DFT results

1. monoclinic Ni3PdSe8 (nickel palladium selenide) in No. 12: r2SCAN+rVV10 E_hull 38 meV/atom, atomization energy per atom 3.70 eV/atom, electronic density of states at the Fermi level N(EF) 0.32 per eV per atom, bare Sommerfeld coefficient 9.0 mJ/(mol K²), mass density 6.35 g cm⁻³
2. orthorhombic CaCrZr2N4 (calcium chromium zirconium nitride) in No. 63: r2SCAN meta-GGA E_hull 139 meV/atom, atomization energy per atom 5.97 eV/atom, electronic density of states at the Fermi level N(EF) 0.29 per eV per atom, bare Sommerfeld coefficient 5.44 mJ/(mol K²), mass density 5.43 g cm⁻³
3. amorphous Hf95Ge5 oxide: r2SCAN+rVV10 (remark: a learned potential made the glass) vibrational entropy at 300 K 2.43 k_B per atom, zero-point vibrational energy 68.1 meV/atom
4. tetragonal Sr2PtCoSi2 (strontium platinum cobalt silicide) in No. 115: PBEsol+DMFT Sommerfeld coefficient γ 8.568 mJ/(mol K²)
5. monoclinic Au3P11 (gold phosphide) in No. 8: r2SCAN meta-GGA 50 K vibrational entropy 64 J/(mol K), 100 K vibrational entropy 146 J/(mol K), 200 K vibrational entropy 288 J/(mol K), 298 K vibrational entropy 399 J/(mol K), 600 K vibrational entropy 623 J/(mol K), 1000 K vibrational entropy 797 J/(mol K)
6. Co5Ni2 in C2/m: r2SCAN meta-GGA E_hull 24 meV/atom, atomization energy per atom 4.70 eV/atom, electronic density of states at the Fermi level N(EF) 0.79 per eV per atom, bare Sommerfeld coefficient 13.09 mJ/(mol K²), mass density 9.17 g cm⁻³
7. orthorhombic intermetallic TiTa6Nb5 in No. 71: r2SCAN meta-GGA E_hull 21 meV/atom, atomization energy per atom 7.03 eV/atom, electronic density of states at the Fermi level N(EF) 1.33 per eV per atom, bare Sommerfeld coefficient 37.7 mJ/(mol K²), mass density 12.32 g cm⁻³, ΔEf with SOC 0.011 eV/atom
8. rhombohedral TiTaC2 (titanium tantalum carbide) in No. 166: r2SCAN meta-GGA E_hull 10 meV/atom, atomization energy per atom 7.86 eV/atom, electronic density of states at the Fermi level N(EF) 0.28 per eV per atom, bare Sommerfeld coefficient 2.68 mJ/(mol K²), mass density 9.86 g cm⁻³, ΔEf with SOC -0.893 eV/atom
9. monoclinic Zr14N19 (zirconium nitride) in No. 12: r2SCAN, harmonic ω_upper/ω_lower of the lowest phonon gap (r2SCAN, 1 if none) 1, phonon zero-point energy computed with the r2SCAN functional 68.0 meV/atom, lattice vibrational entropy (r2SCAN, T = 298 K) 594 J/(mol K)
10. SrPdPtGe2 in I-4m2: r2SCAN meta-GGA E_hull 35 meV/atom, atomization energy per atom 4.64 eV/atom, electronic density of states at the Fermi level N(EF) 0.52 per eV per atom, bare Sommerfeld coefficient 6.10 mJ/(mol K²), mass density 8.88 g cm⁻³, ΔEf with SOC -0.761 eV/atom
11. monoclinic Mn3O(PO4)3 in No. 11: r2SCAN meta-GGA E_hull 57 meV/atom, atomization energy per atom 5.14 eV/atom, electronic density of states at the Fermi level N(EF) 0.15 per eV per atom, bare Sommerfeld coefficient 6.8 mJ/(mol K²), mass density 3.44 g cm⁻³
12. monoclinic Mg2ZnN2 (magnesium zinc nitride) in No. 12: r2SCAN meta-GGA isochoric heat capacity CV at T = 50 K 12.5 J/(mol K), isochoric heat capacity CV at T = 100 K 37.0 J/(mol K), isochoric heat capacity CV at T = 200 K 74.5 J/(mol K), isochoric heat capacity CV at T = 298 K 95.0 J/(mol K), isochoric heat capacity CV at T = 600 K 115.5 J/(mol K), isochoric heat capacity CV at T = 1000 K 121.5 J/(mol K)